Computed values

Calculations on CuNiPt2O6 (space group Cmmm) with r2SCAN+U yield an energy above hull of 46 meV/atom, a density of 9.59 g/cm³ and a formation energy with spin-orbit coupling of -0.819 eV/atom.
Calculations on intermetallic Ca2Cu3ZnSn4 (space group P-4m2) with DFT-r2SCAN yield a nearest neighbours (Cu–Sn) of 2.53 Å, a nearest neighbours (Zn–Sn) of 2.67 Å and a nearest neighbours (Ca–Sn) of 3.32 Å.
With DFT-r2SCAN, we obtain for yttrium gold silicide (YAu2Si2) (space group I4/mmm) a reflectance (450 nm) of 51 %, a reflectance (550 nm) of 50 %, a reflectance (633 nm) of 47 % and a reflectance (650 nm) of 47 %.
Calculations on yttrium-site zirconium in trigonal YOF with r2SCAN with HSE06 band edges yield a transition level above valence band (-2/-3) of 6.56 eV and a transition level below conduction band (-2/-3) of 0.08 eV.
Calculations on barium nickel oxide (BaNiO2) (space group Cmcm) with r2SCAN+U yield a thermal expansion at 300 K (a) of 17.0 ppm/K, a thermal expansion at 300 K (b) of 4.2 ppm/K and a thermal expansion at 300 K (c) of 24.0 ppm/K.
Calculations on intermetallic Y3CuZn3 (space group C2/m) with DFT-r2SCAN yield an electrons per atom (filled shells, Y 4d) of 2.4, a band centre from the Fermi level (filled shells, Y 4d) of -1.61 eV, an electrons per atom (filled shells, Cu 3d) of 9.7, a band centre from the Fermi level (filled shells, Cu 3d) of -3.18 eV, an electrons per atom (filled shells, Zn 3d) of 9.9 and a band centre from the Fermi level (filled shells, Zn 3d) of -7.30 eV.
With r2SCAN+rVV10, we obtain for amorphous Sn0.57Si0.29W0.14O2.14 (remark: a learned potential made the glass) a harmonic heat capacity (100 K) of 0.171 J/(g K), a harmonic heat capacity (150 K) of 0.251 J/(g K), a harmonic heat capacity (200 K) of 0.315 J/(g K), a harmonic heat capacity (250 K) of 0.365 J/(g K), a harmonic heat capacity (300 K) of 0.404 J/(g K) and a harmonic heat capacity (400 K) of 0.458 J/(g K).
With r2SCAN+rVV10, we obtain for actinium uranium zirconium sulfide (AcUZrS6) (space group P-31c) an energy above hull of 92 meV/atom, a cohesive energy of 5.68 eV/atom, a density of 5.10 g/cm³ and a formation energy with spin-orbit coupling of -1.881 eV/atom.
Calculations on YRh2(110) (Fd-3m) grown on La4O4Se3(110) (Amm2) with r2SCAN+rVV10 yield a shortest distance across of 2.05 Å and an interface dipole of 0.06 eV.
Calculations on Ba3LaAlGeO8 (space group P21) with Boltzmann equation in r2SCAN yield a share of the lattice thermal conductivity that is tunnelling between modes at 300 K by the Boltzmann equation in r2SCAN of 43.21 %, a ratio of the best direction's lattice thermal conductivity to the worst's at 300 K by the Boltzmann equation in r2SCAN of 1.26, a lattice thermal conductivity in its worst direction at 300 K by the Boltzmann equation in r2SCAN of 0.90 W/(m K), a mean width of the phonons, as a share of their frequency, in r2SCAN at 300 K of 5.2 % and a mean lattice thermal conductivity at 300 K by the Boltzmann equation in r2SCAN of 1.05 W/(m K).
With DFT-r2SCAN, we obtain for cuprite Cu2O a bulk over shear modulus of 17.2, a longitudinal sound speed of 4.70 km/s, a transverse sound speed of 1.09 km/s, a mean sound speed of 1.25 km/s, a Debye temperature of 159 K and a minimum lattice thermal conductivity of 0.70 W/(m K). Experiment gives Cu2O (Pn-3m) a longitudinal speed of sound of 4.5 km/s (single crystal) and a Debye temperature of 188 K (cuprite, 298 K).
Calculations on PdInGe (space group F-43m) with DFT-r2SCAN yield an interband ε2 (0.5 eV) of 20, an interband ε2 (0.75 eV) of 15, an interband ε2 (1 eV) of 13, an interband ε2 (1.25 eV) of 15, an interband ε2 (1.5 eV) of 16 and an interband ε2 (2 eV) of 23.
Calculations on Ca vacancy in rock-salt CaSe (space group Fm-3m) (in the growth that favours it most) with r2SCAN+rVV10 with HSE06 band edges yield a formation energy with Fermi level in mid gap of 0.90 eV.
With SevenNet-0 (machine-learned potential), we obtain for Ni4Sn3Sb (space group Cm) a volume of 17.4 Å³ per atom.
Calculations on orthorhombic RuB2 (at 600 K) with DFT-r2SCAN yield a cubic forces at classical thermal displacements percent of harmonic of 19, a four phonon percent of heat carrying phonons scattering of 10 and a tunnelling percent of conductivity of 1.
Calculations on ordered BaHf0.25Ti0.75O3 (space group R3m) with r2SCAN, of the electrons alone, at long wavelengths yield a birefringence of 0.048 and a refractive index of 2.228.